DFT results

Q: What does PBEsol give for Co<sub>2</sub>Pd<sub>3</sub>Ni [C2/m, #12] (remark: another spin order may be lower)?
A: The magnetic moment is 5.52 μB per formula unit.

Task: estimate the r2SCAN result for Hf5NbC5 [C2/m].
Answer: magnetic moment 0.00 μB per formula unit

Q: What does LDA give for Sc2MnCuSn4 [Amm2] (remark: another spin order may be lower)?
A: The magnetic moment is 1.99 μB per formula unit.

Task: estimate the r2SCAN result for Ir<sub>2</sub>Pt<sub>2</sub>Ni [C2/m, #12] (remark: another spin order may be lower).
Answer: magnetic moment 0.95 μB per formula unit

Q: What does r2SCAN give for NiRh [P-6m2, #187]?
A: The magnetic moment is 1.8 μB per formula unit.

Task: estimate the r2SCAN result for Mn2TiSb [Fm-3m].
Answer: magnetic moment 5.1 μB per formula unit

Q: What does r2SCAN give for Zr<sub>6</sub>NbN<sub>8</sub> [P6<sub>3</sub>/mmc, #194] (remark: the magnetic order is undecided)?
A: The magnetic moment is 0.86 μB per formula unit.

Q: What does PBEsol give for MnFeCoNi [Pmm2, #25] (remark: another spin order may be lower)?
A: The magnetic moment is 3.63 μB per formula unit.

Task: estimate the r2SCAN result for CePt2GaSi [P4/nmm].
Answer: magnetic moment 0.00 μB per formula unit

Q: What does r2SCAN give for MAX-phase Zr<sub>2</sub>InN?
A: The magnetic moment is 0.00 μB per formula unit.

Q: What does r2SCAN+U give for MnV<sub>2</sub>O<sub>6</sub> [P4<sub>2</sub>/mnm, #136]?
A: The magnetic moment is 5.00 μB per formula unit.

Q: What does r2SCAN give for CaTiMnP<sub>2</sub> [I-4m2, #119] (remark: doubtful: it relaxed to a cell whose proportions differ from the given one's by over 8%; another spin order may be lower)?
A: The magnetic moment is 2.97 μB per formula unit.